First-principles data

We ran HSE06 + spin-orbit coupling on holes in the valence band of Al3O3(PO4) (R3m) and found that its peak thermoelectric power factor per relaxation time at 300 K is 22 ×10¹⁰ W/(m K² s), its peak thermoelectric power factor per relaxation time at 600 K is 39 ×10¹⁰ W/(m K² s) and its peak thermoelectric power factor per relaxation time at 900 K is 44 ×10¹⁰ W/(m K² s).
We ran r2SCAN + spin-orbit coupling on holes in the valence band of Ag3SiP7 (P2_1/m) (remark: The undoped crystal's own electrons and holes change the coefficient by 10 μV/K or more up to 10¹⁸ per cm³ at 600 K and up to 10¹⁹ at 900 K, and the second set's often at heavier doping and lower temperature too. Those values hang on the gap, and on giving electrons and holes the same relaxation time. r2SCAN usually makes a gap too narrow. HSE06 gives these bands a gap of 0.96 eV) and found that its peak thermoelectric power factor per relaxation time at 300 K is 6.9 ×10¹⁰ W/(m K² s), its peak thermoelectric power factor per relaxation time at 600 K is 18 ×10¹⁰ W/(m K² s) and its peak thermoelectric power factor per relaxation time at 900 K is 32 ×10¹⁰ W/(m K² s).
We ran r2SCAN + spin-orbit coupling on holes in B20 CoSi (P213) (remark: The undoped crystal's own electrons and holes change the coefficient by 10 μV/K or more up to 10²¹ per cm³ at 300 K, up to 10²¹ at 600 K and up to 10²¹ at 900 K, and the second set's often at heavier doping and lower temperature too. Those values, of which some even have their sign reversed, hang on the overlap, and on giving electrons and holes the same relaxation time. HSE06 gives these bands no gap) and found that its peak thermoelectric power factor per relaxation time at 300 K is 11 ×10¹⁰ W/(m K² s), its peak thermoelectric power factor per relaxation time at 600 K is 10 ×10¹⁰ W/(m K² s) and its peak thermoelectric power factor per relaxation time at 900 K is 0.85 ×10¹⁰ W/(m K² s).
We ran r2SCAN + spin-orbit coupling on electrons in BiScO3 (C2/c) and found that its peak thermoelectric power factor per relaxation time at 600 K is 9.6 ×10¹⁰ W/(m K² s) and its peak thermoelectric power factor per relaxation time at 900 K is 18 ×10¹⁰ W/(m K² s).